Computed values

Task: estimate the PBE result for AlBN2 (space group P3m1, no. 156).
Answer: conventional cell volume 33.53 Å³ and number of formula units Z 1

Task: estimate the PBEsol result for Rb2TeCl4Br2 (space group I4/mmm, no. 139).
Answer: conventional cell volume 560.8 Å³, number of formula units Z 2 and volume per atom 31.16 Å³

Q: What does PBE give for PbSnF6 (space group R-3)?
A: The conventional cell volume (hexagonal axes, 24 atoms) is 349.0 Å³.

Q: What does r²SCAN give for Mg12GeAs3N4 (space group Im-3m, no. 229)?
A: The conventional cell volume is 598.0 Å³ and the number of atoms in the cell is 40.